First-principles data

- La7Y5Nb4O28 (space group Pm): DFT-r2SCAN m*_DOS (electrons) 2.4 m_e, conduction-band effective DOS at 300 K 9.3e+19 per cm³, energy offset of the second conduction band from the first 0.02 eV, hole effective mass 2.2 m_e, effective hole mass for density of states calculations 2.8 m_e, effective valence band density of states (300 K) 1.2e+20 per cm³
- sodium yttrium hafnium selenide (Na3Y3HfSe8) (space group #166): r2SCAN+rVV10 energy above the ground-state hull 14 meV atom⁻¹, cohesive energy of the solid 4.87 eV/atom, mass per unit volume 4.85 g/cm³, SOC-corrected formation energy -1.889 eV/atom
- LiCdTeI (space group #160): r2SCAN+rVV10 cell volume per atom 33.8 A^3/atom
- thallium lead lanthanum bromide (TlPbLaBr6) (space group #163): DFT-HSE06 calculated direct band gap 4.36 eV, calculated electronic band gap E_g with SOC included 3.51 eV, calculated smallest same-k valence-to-conduction gap with SOC 3.51 eV